Calculated properties

Q: What does r²SCAN+U give for Sr2Mn2O5 (#55) (for T = 600 K)?
A: The 100 × F_cubic/F_harmonic at classical thermal displacements is 22, the four-phonon percentage of the total scattering rate of heat-carrying phonons is 13 and the coherence contribution to lattice thermal conductivity in percent is 22.

Q: What does r²SCAN+rVV10 give for CrPSe2S2 (#12) (for T = 300 K)?
A: The 100 × F_cubic/F_harmonic at classical thermal displacements is 16, the four-phonon percentage of the total scattering rate of heat-carrying phonons is 5 and the coherence contribution to lattice thermal conductivity in percent is 1.

Task: estimate the r²SCAN+rVV10 result for Ga2SeS (#164) (for T = 300 K).
Answer: 100 × F_cubic/F_harmonic at classical thermal displacements 17, four-phonon percentage of the total scattering rate of heat-carrying phonons 9 and coherence contribution to lattice thermal conductivity in percent 0.00

Q: What does DFT-r2SCAN give for Ca2SeS (#166) (for T = 600 K)?
A: The 100 × F_cubic/F_harmonic at classical thermal displacements is 24, the four-phonon percentage of the total scattering rate of heat-carrying phonons is 18 and the coherence contribution to lattice thermal conductivity in percent is 4.

Q: What does r²SCAN+U give for ZnMn(CO3)2 (#148) (for T = 300 K)?
A: The 100 × F_cubic/F_harmonic at classical thermal displacements is 12, the four-phonon percentage of the total scattering rate of heat-carrying phonons is 8 and the coherence contribution to lattice thermal conductivity in percent is 7.

Task: estimate the DFT-r2SCAN result for GaAl2P3 (#9) (for T = 600 K).
Answer: 100 × F_cubic/F_harmonic at classical thermal displacements 22 and four-phonon percentage of the total scattering rate of heat-carrying phonons 10

Q: What does DFT-r2SCAN give for CrBON (#26) (for T = 600 K)?
A: The 100 × F_cubic/F_harmonic at classical thermal displacements is 17, the four-phonon percentage of the total scattering rate of heat-carrying phonons is 10 and the coherence contribution to lattice thermal conductivity in percent is 4.

Q: What does DFT-r2SCAN give for LiZnPO4 (Pna21) (at 600 K)?
A: The 100 × F_cubic/F_harmonic at classical thermal displacements is 20, the four-phonon percentage of the total scattering rate of heat-carrying phonons is 21 and the coherence contribution to lattice thermal conductivity in percent is 13.

Q: What does r²SCAN+U give for SrNi3(CO3)4 (R32) (at 300 K)?
A: The 100 × F_cubic/F_harmonic at classical thermal displacements is 13, the four-phonon percentage of the total scattering rate of heat-carrying phonons is 38 and the coherence contribution to lattice thermal conductivity in percent is 18.

Q: What does DFT-r2SCAN give for NaYSiO4 (Pnma) (at 300 K)?
A: The 100 × F_cubic/F_harmonic at classical thermal displacements is 15, the four-phonon percentage of the total scattering rate of heat-carrying phonons is 6 and the coherence contribution to lattice thermal conductivity in percent is 7.

Task: estimate the DFT-r2SCAN result for LaZnAsO (#166) (for T = 600 K).
Answer: 100 × F_cubic/F_harmonic at classical thermal displacements 26, four-phonon percentage of the total scattering rate of heat-carrying phonons 12 and coherence contribution to lattice thermal conductivity in percent 6

Task: estimate the r²SCAN+rVV10 result for Zn3Al2Te6 (#146) (for T = 300 K).
Answer: 100 × F_cubic/F_harmonic at classical thermal displacements 20, four-phonon percentage of the total scattering rate of heat-carrying phonons 9 and coherence contribution to lattice thermal conductivity in percent 2

Q: What does DFT-r2SCAN give for Li4Ta3NbO12 (R3) (at 600 K)?
A: The 100 × F_cubic/F_harmonic at classical thermal displacements is 22, the four-phonon percentage of the total scattering rate of heat-carrying phonons is 12 and the coherence contribution to lattice thermal conductivity in percent is 33.

Q: What does r²SCAN+rVV10 give for TlTmSe2 (#166) (for T = 300 K)?
A: The 100 × F_cubic/F_harmonic at classical thermal displacements is 21, the four-phonon percentage of the total scattering rate of heat-carrying phonons is 21 and the coherence contribution to lattice thermal conductivity in percent is 4.

Task: estimate the DFT-r2SCAN result for SrAl2S4 (#70) (for T = 300 K).
Answer: 100 × F_cubic/F_harmonic at classical thermal displacements 16, four-phonon percentage of the total scattering rate of heat-carrying phonons 5 and coherence contribution to lattice thermal conductivity in percent 15

Task: estimate the DFT-r2SCAN result for Zr2NiRuBi2 (I-42d) (at 600 K).
Answer: 100 × F_cubic/F_harmonic at classical thermal displacements 19, four-phonon percentage of the total scattering rate of heat-carrying phonons 7 and coherence contribution to lattice thermal conductivity in percent 6